Computed values

TiCuY$_2$S$_5$ (space group #36) was studied in r²SCAN, where its cell volume V (Z = 4) equals 674.6 Å³ and its volume per atom equals 18.74 Å³.
Within PBE, CoYSi (space group #62) is found to have a cell volume V (Z = 4) of 199.9 Å³.
ZnMg$_3$Se$_4$ (space group #215) was studied in r2SCAN+rVV10, where its cell volume V equals 201.0 Å³ and its number of formula units Z equals 1.
MnRu2Sn (space group R-3m) was studied in HSE06, where its cell volume V (hexagonal axes, Z = 3) equals 179.9 Å³.
MgO (magnesium monoxide) (space group #225) was studied in r²SCAN, where its cell volume V (8 atoms) equals 74.32 Å³ and its volume per atom equals 9.290 Å³.
Within PET-MAD-S 1.6 (machine-learned potential), Al$_3$Ga$_3$N$_2$Sb$_4$ (space group #156) is found to have a cell volume V of 275.4 Å³ and a number of atoms in the cell of 12.
SnSTe (space group #156) was studied in r2SCAN+D3(BJ), where its cell volume V (6 atoms) equals 164.3 Å³.
Within r²SCAN, MgLa$_3$O (space group #221) is found to have a cell volume V of 134.4 Å³, a number of formula units Z of 1 and a volume per atom of 26.88 Å³.
wurtzite aluminum monophosphide was studied in GFN1-xTB (tight binding), where its cell volume V (4 atoms) equals 86.02 Å³ and its volume per atom equals 21.51 Å³.
Within r²SCAN, ZnCd$_2$Se$_3$ (space group #44) is found to have a cell volume V (12 atoms) of 319.7 Å³.
Within r2SCAN+U, Pu2TiF8 (space group C2/m) is found to have a cell volume V of 334.6 Å³, a number of formula units Z of 2 and a volume per atom of 15.21 Å³.
Within r²SCAN, HfMoZr6O16 (space group I222) is found to have a cell volume V (48 atoms) of 677.6 Å³ and a volume per atom of 14.12 Å³.
Within r2SCAN+rVV10, MoTa$_2$Te$_2$ (space group #139) is found to have a cell volume V (10 atoms) of 219.4 Å³ and a volume per atom of 21.94 Å³.
Within PET-OMAD-S (machine-learned potential), Al$_3$Ag$_3$MoTi (space group #47) is found to have a cell volume V of 127.4 Å³ and a number of formula units Z of 1.
Within r2SCAN+SOC, AlIn$_5$P$_4$As$_2$ (space group #156) is found to have a cell volume V (12 atoms) of 308.2 Å³.
Within PBEsol, LiAlS2 (space group P3m1) is found to have a cell volume V of 68.03 Å³ and a number of atoms in the cell of 4.